Computed values

## MnAu2Zn8 (space group No. 71)
r2SCAN meta-GGA results
shortest Zn–Zn bond length: 2.61 Å
Mn–Zn nearest-neighbor distance: 2.62 Å
Au–Zn nearest-neighbor distance: 2.64 Å

## Cs2KRhF6 (space group No. 225)
r2SCAN meta-GGA results
Rh–F nearest-neighbor distance: 1.99 Å
K–F nearest-neighbor distance: 2.54 Å
Cs–F nearest-neighbor distance: 3.22 Å

## LaC2BrO6 (space group No. 15)
r2SCAN meta-GGA results
C–O nearest-neighbor distance: 1.24 Å
Br–O nearest-neighbor distance: 2.08 Å
La–O nearest-neighbor distance: 2.41 Å

## Fe5Co3 (space group No. 47)
r2SCAN meta-GGA results
Fe–Co nearest-neighbor distance: 2.45 Å
shortest Fe–Fe bond length: 2.46 Å

## MgFe3Pd12 (space group No. 123)
r2SCAN meta-GGA results
Fe–Pd nearest-neighbor distance: 2.68 Å
shortest Pd–Pd bond length: 2.72 Å
Mg–Pd nearest-neighbor distance: 2.74 Å

## FeAlO3 (space group No. 62)
r2SCAN+U results
Al–O nearest-neighbor distance: 1.86 Å
Fe–O nearest-neighbor distance: 1.96 Å

## Fr2CaZn3F12 (space group R-3m)
r2SCAN meta-GGA results
Zn–F nearest-neighbor distance: 1.92 Å
Ca–F nearest-neighbor distance: 2.25 Å
Fr–F nearest-neighbor distance: 3.15 Å

## BaSO4 (space group Pnma)
r2SCAN meta-GGA results
S–O nearest-neighbor distance: 1.47 Å
Ba–O nearest-neighbor distance: 2.78 Å

## Ba2Pt6ZnB (space group No. 166)
r2SCAN meta-GGA results
Pt–B nearest-neighbor distance: 2.15 Å
Pt–Zn nearest-neighbor distance: 2.63 Å
Ba–Pt nearest-neighbor distance: 3.22 Å

## Pd3Pb2Te2 (space group No. 59)
r2SCAN meta-GGA results
Pd–Te nearest-neighbor distance: 2.62 Å
Pd–Pb nearest-neighbor distance: 2.91 Å

## La3Ta2N6 (space group No. 139)
r2SCAN meta-GGA results
Ta–N nearest-neighbor distance: 1.95 Å
La–N nearest-neighbor distance: 2.46 Å

## CsLiCuBr4 (space group No. 2)
r2SCAN+rVV10 results
Cu–Br nearest-neighbor distance: 2.36 Å
Li–Br nearest-neighbor distance: 2.55 Å
Cs–Br nearest-neighbor distance: 3.67 Å